Calculations on Sm3O3(AsO4) [P21/c] with DFT-r2SCAN (remark: 4f moments left out) yield a net magnetization of 0.00 μB per atom.

With DFT-r2SCAN, we obtain for alpha-ThSi2-type LaSi2 a net magnetization of 0.00 μB per atom.

Calculations on VTa2ZrS8 [P2/m, monoclinic] with DFT (LDA) yield a net magnetization of 0.13 μB per atom.

With DFT-r2SCAN, we obtain for Ga4Cu4Zr3 [Immm, orthorhombic] a net magnetization of 0.00 μB per atom.

Calculations on Ga2Co2Ir2TiHf [P-4m2, tetragonal] (in the unit cell of HfMnIr2Co2Ga2) with DFT (LDA) yield a net magnetization of 0.00 μB per atom.

With DFT-r2SCAN, we obtain for KNpAs2O8 [C2/m, monoclinic] a net magnetization of 0.17 μB per atom.

With DFT-PBEsol, we obtain for Ni2Cu [P-3m1] (+0.75% biaxial strain in the (0001) plane) a net magnetization of 0.29 μB per atom.

Calculations on V4O9 [Pnma, orthorhombic] (ε_[010] = +0.5%, uniaxial) with DFT-r2SCAN yield a net magnetization of 0.15 μB per atom.

With v2-sregTM, we obtain for VNbGe2 [P-6m2] (at 5 GPa) a net magnetization of 0.45 μB per atom.

Calculations on WCo5Si4 [P4/mmm, tetragonal] with TM yield a net magnetization of 0.39 μB per atom.

With r2SCAN+rVV10, we obtain for Pt2VSSe5 [P3m1, trigonal] (AFM, alternating (0001) planes) a net magnetization of 0.00 μB per atom.

Calculations on MoMn2MgO6 [Pna2_1, orthorhombic] with r2SCAN+U yield a net magnetization of 0.00 μB per atom.

With DFT-r2SCAN, we obtain for Pt12Fe3V [P4/mmm, tetragonal] a net magnetization of 0.38 μB per atom.

With r2SCAN+U, we obtain for TlNpSn2Cl8 [P-1] a net magnetization of 0.33 μB per atom.

With DFT-r2SCAN, we obtain for ZnV2 [P2_1/m, monoclinic] a net magnetization of 0.41 μB per atom.

Calculations on Ir4MnTa3 [Cmmm, orthorhombic] with optPBE-vdW yield a net magnetization of 0.18 μB per atom.